Calculated properties

1. tetragonal Hf5Mn4Fe (P4/mmm, tetragonal): r2SCAN bulk modulus B 94 GPa
2. NbWS2Te2 (P3m1): rVV10 bulk modulus B 45 GPa
3. tetragonal FrK2NbO4 (I-42m, tetragonal): PET-MAD-S 1.6 (machine-learned potential) bulk modulus B 35 GPa
4. orthorhombic AgAsSe (Pnma, orthorhombic): r2SCAN bulk modulus B 48 GPa
5. PtAu2 (P-3m1): r2SCAN bulk modulus B 191 GPa
6. hexagonal Zr2Rh3Al (P6_3/mmc, hexagonal): r2SCAN bulk modulus B 185 GPa
7. WMn2Zn (Fm-3m): PBEsol bulk modulus B 246 GPa
8. tetragonal Ca2Cu4AlSi3 (P-4m2, tetragonal): r2SCAN bulk modulus B 97 GPa
9. tetragonal Zr8Si (I4/mmm, tetragonal): r2SCAN bulk modulus B 101 GPa
10. trigonal TaWMn4 (P-3m1, trigonal): r2SCAN bulk modulus B 127 GPa
11. hexagonal Ba3(P2S6)S (P6_3, hexagonal): r²SCAN+rVV10 bulk modulus B 25 GPa
12. rhombohedral Al7AsSb6 (R3m, rhombohedral): PET-MAD-S 1.6 (machine-learned potential) bulk modulus B 53 GPa
13. orthorhombic HfCrSi (Pnma, orthorhombic): r2SCAN bulk modulus B 134 GPa
14. cubic La3YO6 (Ia-3, cubic): r2SCAN bulk modulus B 123 GPa
15. rhombohedral Ba2CaB6O12 (R-3, rhombohedral): r2SCAN bulk modulus B 56 GPa
16. o-lutetium manganite: r²SCAN+U bulk modulus B 182 GPa